Task: estimate the r2SCAN+U+rVV10 result for Mn2AsBr (P-3m1).
Answer: volume of the conventional unit cell (8 atoms) 181.1 Å³

Task: estimate the r²SCAN result for RuIr$_5$ (C2/m, monoclinic).
Answer: volume of the conventional unit cell 168.9 Å³ and number of atoms in the cell 12

Task: estimate the rev-vdW-DF2 result for SnSSe (Pm, monoclinic).
Answer: volume of the conventional unit cell (12 atoms) 295.7 Å³

Task: estimate the GGA-PBEsol result for Bi$_3$AlO$_6$ (Imm2, orthorhombic).
Answer: volume of the conventional unit cell 287.2 Å³, number of formula units Z 2 and volume per atom 14.36 Å³

Task: estimate the PBE+D3(BJ) result for MgCrPCl (R3m, rhombohedral).
Answer: volume of the conventional unit cell (hexagonal axes) 224.5 Å³ and number of atoms in the cell 12

Task: estimate the DFT-LDA result for ZrSe$_2$ (P6$_3$mc, hexagonal).
Answer: volume of the conventional unit cell 143.5 Å³, number of formula units Z 2 and volume per atom 23.92 Å³

Q: What does r²SCAN give for Cs3Ti2O2Br7 (Cmcm)?
A: The volume of the conventional unit cell is 1878 Å³ and the number of formula units Z is 4.

Task: estimate the r²SCAN result for NaBaCuF$_6$ (P312, trigonal).
Answer: volume of the conventional unit cell (Z = 1) 142.7 Å³

Q: What does EAM (force field) give for Ag2AuCu5 (Cmmm) (remark: doubtful: it relaxed to a cell whose proportions differ from the given one's by over 8%)?
A: The volume of the conventional unit cell is 225.5 Å³ and the number of atoms in the cell is 16.

Q: What does GGA-PBEsol give for MnAuNiIn (P4/nmm, tetragonal)?
A: The volume of the conventional unit cell (8 atoms) is 123.8 Å³ and the volume per atom is 15.48 Å³.

Q: What does PBEsol+U give for cubic PbMoO$_3$?
A: The volume of the conventional unit cell (5 atoms) is 63.08 Å³ and the volume per atom is 12.62 Å³.

Q: What does r²SCAN give for B2 DyMg?
A: The volume of the conventional unit cell is 54.36 Å³ and the number of formula units Z is 1.

Task: estimate the r2SCAN+rVV10 result for Ag$_2$CuSbSe$_4$ (I$\bar{4}$2m, tetragonal).
Answer: volume of the conventional unit cell 405.1 Å³ and number of atoms in the cell 16

Task: estimate the r2SCANh result for BaPbS$_4$ (I4, tetragonal).
Answer: volume of the conventional unit cell (12 atoms) 312.0 Å³

Q: What does optB88-vdW give for rock-salt PbTe?
A: The volume of the conventional unit cell is 284.6 Å³ and the number of formula units Z is 4.

Q: What does r2SCAN+rVV10 give for Na$_2$Zn$_2$S$_3$ (C2/c, monoclinic)?
A: The volume of the conventional unit cell (Z = 8) is 1119 Å³.